At the r2SCAN+rVV10 level, graphene with a Ga2O3 (0001) [R-3c] overlayer (remark: this method missed its lab check) shows a film k-value (static, out-of-plane) of 17.8.